Calculations on Ti3S4Te2 [P3m1] with PBEsol+DMFT yield an electronic specific heat coefficient of 8.793 mJ/(mol K²).
With PBEsol+DMFT, we obtain for Ta2NbP3 (10-10) [R32] (6.6 Å thick film) an electronic specific heat coefficient of 3.894 mJ/(mol K²).
Calculations on VWPt2 [Cmmm] with PBEsol+DMFT yield an electronic specific heat coefficient of 9.780 mJ/(mol K²).
With PBEsol+DMFT, we obtain for HfCoGe [P-62m] an electronic specific heat coefficient of 9.510 mJ/(mol K²).
With PBEsol+DMFT, we obtain for B20 CrGe [P213] (at 3 GPa) an electronic specific heat coefficient of 12.214 mJ/(mol K²).
Calculations on La2NiSb [Pnma] with PBEsol+DMFT yield an electronic specific heat coefficient of 9.496 mJ/(mol K²).
Calculations on CuSn3O4 [Amm2] with PBEsol+DMFT yield an electronic specific heat coefficient of 3.360 mJ/(mol K²).
With PBEsol+DMFT, we obtain for Ti2AuB2 [Cmmm] an electronic specific heat coefficient of 4.715 mJ/(mol K²).
With PBEsol+DMFT, we obtain for TiNb2Mn3 [P4/mmm] (+1.2% uniaxial strain along [001]) an electronic specific heat coefficient of 20.412 mJ/(mol K²).
With PBEsol+DMFT, we obtain for CoAsTe [Pmn2_1] an electronic specific heat coefficient of 1.863 mJ/(mol K²).
With PBEsol+DMFT, we obtain for VW [Cmmm] an electronic specific heat coefficient of 5.328 mJ/(mol K²).
Calculations on TiPtS3Se [P3m1] with PBEsol+DMFT yield an electronic specific heat coefficient of 19.236 mJ/(mol K²).
With PBEsol+DMFT, we obtain for Ti2WMoS2Se6 [Pmm2] (+2% biaxial strain in the (010) plane) an electronic specific heat coefficient of 19.26 mJ/(mol K²).
With PBEsol+DMFT, we obtain for VHf2NbC4 [Pmmm] an electronic specific heat coefficient of 9.240 mJ/(mol K²).
With PBEsol+DMFT, we obtain for Ta3TiPt2Al6 [P3m1] an electronic specific heat coefficient of 13.92 mJ/(mol K²).
With PBEsol+DMFT, we obtain for HfZrMoIr [F-43m] an electronic specific heat coefficient of 12.212 mJ/(mol K²).
Calculations on CoRuAu2 [I-4m2] (on the lattice of RuRhAu2) with PBEsol+DMFT yield an electronic specific heat coefficient of 106.84 mJ/(mol K²).
Calculations on Zr2FeIr2CoAl2 [P-4m2] (+1.5% uniaxial strain along [001]) with PBEsol+DMFT yield an electronic specific heat coefficient of 21.680 mJ/(mol K²).
Calculations on Ta3Mo (010) [P2_1/m] (4.6 Å thick film) with PBEsol+DMFT yield an electronic specific heat coefficient of 13.392 mJ/(mol K²).
Experimentally, NbN (phase not stated) has a Sommerfeld coefficient of 2.6 mJ/(mol K²) (low-temperature specific heat). Calculations on NbN [Pm-3m] with PBEsol+DMFT yield an electronic specific heat coefficient of 4.574 mJ/(mol K²).
Calculations on Nb3SnGe5 [C2] with PBEsol+DMFT yield an electronic specific heat coefficient of 12.744 mJ/(mol K²).
Calculations on a (010)-oriented film of Ti4In (~8 Å thick ({001} of the parent tetragonal lattice), outermost In replaced by Al) with PBEsol+DMFT yield an electronic specific heat coefficient of 36.240 mJ/(mol K²).
With PBEsol+DMFT, we obtain for HfNiP (11-20) [P6_3/mmc] (5.5 Å thick film) an electronic specific heat coefficient of 7.053 mJ/(mol K²).
Calculations on Zr8Cr3Pt [C222] with PBEsol+DMFT yield an electronic specific heat coefficient of 51.13 mJ/(mol K²).